Compound  Space group  System  Functional  Remark  Result
CsKGeBr4  I4mm  -  r²SCAN+rVV10 shifted to the HSE06 gap  -  refractive index extrapolated to infinite wavelength 2.18; high-frequency dielectric constant 4.73; RI at 589 nm 2.30; zero-frequency electronic birefringence Δn(0) 0.348; Δn(589 nm) 0.432; direct-transition absorption onset at α = 1 × 10⁴ cm⁻¹ 1.67 eV
HoSI  Pmmn  two-dimensional structure, 1-layer  r²SCAN+D3(BJ)  -  surface IP 6.65 eV
LiCaNiF6  P-31c  neutral lithium monovacancy, Li-rich limit  r²SCAN+U  -  change in total magnetic moment 3 Bohr magnetons
C18H14N4O2  P-1  -  HSE06  -  calculated Eg 3.82 eV
indium oxide fluoride  Pbcm  -  r2SCAN  -  calculated lowest direct bandgap 1.80 eV
GdIn3O6  P2/c  -  r2SCAN  -  volume 13.8 Å^3/atom
NiGeWO6  Pbcn  -  r²SCAN+U  the magnetic order is undecided  net magnetization 0.22 μ_B/atom
Sr4SbAsO  I4mm  carbon at the arsenic position, optimal growth conditions for forming the defect  r²SCAN+rVV10 with HSE06 band edges  -  E_form (EF at midgap) 2.79 eV